Calculated properties

Formula  Space group  Theory  Result  expt.
Ba(IO3)2  R3  PBE  volumetric mass density 3.93 g/cm³; energy relative to competing phases 70 meV/atom; crystal binding energy relative to isolated atoms 3.56 eV per atom  Ba(IO3)2 (C2/c): density 5.23 g/cm³ (293 K)
perovskite CaSnO3  -  r2SCAN  volumetric mass density 5.55 g/cm³; energy relative to competing phases -24 meV/atom; crystal binding energy relative to isolated atoms 5.27 eV per atom  density 5.572 g/cm³ (perovskite type, X-ray cell volume)
Ra2SrI6  Immm  r²SCAN+rVV10  volumetric mass density 5.09 g/cm³; energy relative to competing phases 50 meV/atom; crystal binding energy relative to isolated atoms 3.53 eV per atom  -
Cs3Ge3SbCl12  R3m  r²SCAN+rVV10  volumetric mass density 3.07 g/cm³; crystal binding energy relative to isolated atoms 3.21 eV per atom  -
NbNiSi  Pnma  PBE  volumetric mass density 7.29 g/cm³; energy relative to competing phases -99 meV/atom; crystal binding energy relative to isolated atoms 6.17 eV per atom; DOS(EF) 0.66 per eV per atom  -
CuTa2Se4  Pmc21  r2SCAN  volumetric mass density 8.48 g/cm³; energy relative to competing phases 17 meV/atom; crystal binding energy relative to isolated atoms 5.06 eV per atom; DOS(EF) 0.31 per eV per atom  -
Ba4Sb2O  I4mm  r2SCAN  volumetric mass density 5.23 g/cm³; energy relative to competing phases -60 meV/atom; crystal binding energy relative to isolated atoms 4.09 eV per atom  -
PbCdI4  P2/m  vdW-DF-cx  volumetric mass density 5.95 g/cm³; energy relative to competing phases 13 meV/atom  -
KAgTe  Cmme  r2SCAN  volumetric mass density 3.89 g/cm³; crystal binding energy relative to isolated atoms 2.63 eV per atom  -
Li3Tl5Ag2O10  C2/m  r2SCAN  volumetric mass density 9.06 g/cm³; crystal binding energy relative to isolated atoms 3.39 eV per atom; DOS(EF) 0.06 per eV per atom  -
CuFeCl4  P-42c  r²SCAN+U  volumetric mass density 2.90 g/cm³; energy relative to competing phases 57 meV/atom  -
CrVO2F  Cc  r²SCAN+rVV10  volumetric mass density 4.86 g/cm³; energy relative to competing phases 172 meV/atom; crystal binding energy relative to isolated atoms 5.51 eV per atom  -